Computed values

Crystal & Space group & Theory & Result \\
\hline
LaPd2Al3 & No. 191 & r2SCAN & resistivity × MFP, worst axis 15.8 ×10⁻¹⁶ Ω m² \\
CaAuBi2 & I4/mmm & r2SCAN+rVV10 & resistivity × MFP, worst axis 22.0 ×10⁻¹⁶ Ω m² \\
Zr2Ti3Cu2 & No. 160 & r2SCAN & resistivity × MFP, worst axis 24.8 ×10⁻¹⁶ Ω m² \\
ZrVIr & Imma & r2SCAN & resistivity × MFP, worst axis 15.8 ×10⁻¹⁶ Ω m² \\
CaAu2P & Cm & r2SCAN & resistivity × MFP, worst axis 34.1 ×10⁻¹⁶ Ω m² \\
FeAgZn2 & P4/mmm & r2SCAN & resistivity × MFP, worst axis 12.9 ×10⁻¹⁶ Ω m² \\
Hf2TaTe6 & No. 12 & r2SCAN+rVV10 & resistivity × MFP, worst axis 280 ×10⁻¹⁶ Ω m² \\
BaCu4Ge2 & Cmmm & r2SCAN & resistivity × MFP, worst axis 17.0 ×10⁻¹⁶ Ω m² \\
Ca2Rh4Sn3 & No. 64 & r2SCAN & resistivity × MFP, worst axis 29.8 ×10⁻¹⁶ Ω m² \\
ZrNb2Mn9 & No. 166 & r2SCAN & resistivity × MFP, worst axis 53.1 ×10⁻¹⁶ Ω m² \\
Ba2Pt8P & Amm2 & r2SCAN & resistivity × MFP, worst axis 43.8 ×10⁻¹⁶ Ω m² \\
Ti3MoGa & No. 12 & r2SCAN & resistivity × MFP, worst axis 37.2 ×10⁻¹⁶ Ω m² \\
Hf6Zn5Al & Immm & r2SCAN & resistivity × MFP, worst axis 22.9 ×10⁻¹⁶ Ω m² \\
WNi4Rh & No. 12 & r2SCAN & resistivity × MFP, worst axis 12.3 ×10⁻¹⁶ Ω m²; degree of spin polarization of the current 6 % \\
YSc3Rh4 & No. 166 & r2SCAN & resistivity × MFP, worst axis 15.8 ×10⁻¹⁶ Ω m² \\
Hf4Cu2In5 & No. 10 & r2SCAN & resistivity × MFP, worst axis 36.5 ×10⁻¹⁶ Ω m²; degree of spin polarization of the current -17 % \\
YAl8 & I4/mmm & r2SCAN & resistivity × MFP, worst axis 11.7 ×10⁻¹⁶ Ω m² \\
Mg4Pd3As & No. 166 & r2SCAN & resistivity × MFP, worst axis 13.5 ×10⁻¹⁶ Ω m² \\
CrB-type ScGa & - & r2SCAN & resistivity × MFP, worst axis 22.6 ×10⁻¹⁶ Ω m²; degree of spin polarization of the current 30 % \\
SrRh3P2 & C2/m & r2SCAN & resistivity × MFP, worst axis 72.5 ×10⁻¹⁶ Ω m² \\
Nb4BSe5 & No. 12 & r2SCAN & resistivity × MFP, worst axis 261 ×10⁻¹⁶ Ω m² \\
Zr4Co3Ni & No. 25 & r2SCAN & resistivity × MFP, worst axis 20.4 ×10⁻¹⁶ Ω m²; degree of spin polarization of the current 0.0 % \\
Zr5Sn4 & No. 193 & r2SCAN & resistivity × MFP, worst axis 31.9 ×10⁻¹⁶ Ω m² \\
InTa5S8 & C2/m & r2SCAN & resistivity × MFP, worst axis 81.3 ×10⁻¹⁶ Ω m² \\
ScMgAu2Al2 & No. 164 & r2SCAN & resistivity × MFP, worst axis 15.6 ×10⁻¹⁶ Ω m² \\
Cu4Zn5Si & C2/m & r2SCAN & resistivity × MFP, worst axis 12.2 ×10⁻¹⁶ Ω m² \\
Y2CrAlC & No. 123 & r2SCAN & resistivity × MFP, worst axis 47.2 ×10⁻¹⁶ Ω m² \\
IrPt2Zn5 & No. 139 & r2SCAN & resistivity × MFP, worst axis 21.2 ×10⁻¹⁶ Ω m² \\
Pd6SnSb & No. 123 & r2SCAN & resistivity × MFP, worst axis 24.6 ×10⁻¹⁶ Ω m² \\
Hf3Ti4Bi2 & No. 12 & r2SCAN & resistivity × MFP, worst axis 50.4 ×10⁻¹⁶ Ω m² \\
La2Au3SnGe4 & No. 115 & r2SCAN & resistivity × MFP, worst axis 40.1 ×10⁻¹⁶ Ω m² \\
Ca2Zn5Ge3 & No. 115 & r2SCAN & resistivity × MFP, worst axis 42.5 ×10⁻¹⁶ Ω m² \\